Computed values

Within PBEsol, BaPt3Cu2 in P6/mmm is found to have an elastic tensor component C33 of 247.7 GPa, an elastic tensor component C44 of 62.84 GPa, a Poisson's ratio (Voigt–Reuss–Hill average) of 0.305, a vL (polycrystal) of 4.195 km/s, a shear sound speed (polycrystalline) of 2.220 km/s and a Debye temperature from elastic wave velocities of 284.1 K.
Within PBE0, barium boride in Pm-3m is found to have an elastic tensor component C33 of 409 GPa, an elastic tensor component C44 of 113 GPa and an elastic tensor component C66 of 113 GPa.
NbFeSb in F-43m was studied in MS2, where its elastic tensor component C33 equals 346 GPa, its elastic tensor component C44 equals 73.6 GPa and its elastic tensor component C66 equals 73.6 GPa.
Within BLYP, sodium iodide in Fm-3m is found to have an elastic tensor component C33 of 22.6 GPa, an elastic tensor component C44 of 7.3 GPa and an elastic tensor component C66 of 7.3 GPa. In experiments on it, the C44 is 7.33 GPa (single crystal, 300 K).
Within HSE06, Sc4GaC2Pb in P-6m2 is found to have an elastic tensor component C33 of 210.7 GPa, an elastic tensor component C44 of 56.62 GPa, a Poisson's ratio (Voigt–Reuss–Hill average) of 0.214, a vL (polycrystal) of 5.792 km/s, a shear sound speed (polycrystalline) of 3.492 km/s and a Debye temperature from elastic wave velocities of 438.8 K.
hP12-WB2 in P63/mmc was studied in HSE06, where its elastic tensor component C33 equals 770 GPa, its elastic tensor component C44 equals 254 GPa and its elastic tensor component C66 equals 247 GPa.
CaTiH4 in R-3m was studied in HISS, where its elastic tensor component C33 equals 200.8 GPa, its elastic tensor component C44 equals 68.12 GPa, its Poisson's ratio (Voigt–Reuss–Hill average) equals 0.216, its vL (polycrystal) equals 7.868 km/s, its shear sound speed (polycrystalline) equals 4.737 km/s and its Debye temperature from elastic wave velocities equals 743.3 K.
Within HSE06, Rb2CdBr4 in I4/mmm is found to have an elastic tensor component C33 of 30.59 GPa, an elastic tensor component C44 of 4.49 GPa, a Poisson's ratio (Voigt–Reuss–Hill average) of 0.320, a vL (polycrystal) of 2.569 km/s, a shear sound speed (polycrystalline) of 1.322 km/s and a Debye temperature from elastic wave velocities of 131.4 K.
L12 LiAl3 was studied in vdW-DF2, where its elastic tensor component C33 equals 116 GPa, its elastic tensor component C44 equals 28.3 GPa and its elastic tensor component C66 equals 28.3 GPa.
body-centered cubic molybdenum was studied in BEEF-vdW, where its elastic tensor component C33 equals 456 GPa, its elastic tensor component C44 equals 103 GPa and its elastic tensor component C66 equals 103 GPa. Measurements on it find a C44 of 106.8 GPa (single crystal, 300 K, adiabatic).
Within PBEsol, TiVRu2Si4 in P4/mmm is found to have an elastic tensor component C33 of 313.3 GPa, an elastic tensor component C44 of 52.94 GPa, a Poisson's ratio (Voigt–Reuss–Hill average) of 0.362, a vL (polycrystal) of 6.628 km/s, a shear sound speed (polycrystalline) of 3.085 km/s and a Debye temperature from elastic wave velocities of 441.6 K.
Within HSE06, PdRu8 in I4/mmm is found to have an elastic tensor component C33 of 514.0 GPa, an elastic tensor component C44 of 260.9 GPa, a Poisson's ratio (Voigt–Reuss–Hill average) of 0.245, a vL (polycrystal) of 6.838 km/s, a shear sound speed (polycrystalline) of 3.974 km/s and a Debye temperature from elastic wave velocities of 552.5 K.
Within PBEsol, CaLaNS in R3m is found to have an elastic tensor component C33 of 145.0 GPa, an elastic tensor component C44 of 47.82 GPa, a Poisson's ratio (Voigt–Reuss–Hill average) of 0.298, a vL (polycrystal) of 5.485 km/s, a shear sound speed (polycrystalline) of 2.944 km/s and a Debye temperature from elastic wave velocities of 359.9 K.
Y2CS in R3m was studied in PBEsol, where its elastic tensor component C33 equals 244.3 GPa, its elastic tensor component C44 equals 54.72 GPa, its Poisson's ratio (Voigt–Reuss–Hill average) equals 0.252, its vL (polycrystal) equals 6.321 km/s, its shear sound speed (polycrystalline) equals 3.641 km/s and its Debye temperature from elastic wave velocities equals 455.1 K.
Within optB88-vdW, cadmium selenochromite spinel is found to have an elastic tensor component C33 of 89.4 GPa, an elastic tensor component C44 of 32.6 GPa and an elastic tensor component C66 of 32.6 GPa.
Ni2PTe2 in P63/mmc was studied in rVV10, where its elastic tensor component C33 equals 37.24 GPa, its elastic tensor component C44 equals 5.23 GPa and its Poisson's ratio (Voigt–Reuss–Hill average) equals 0.410.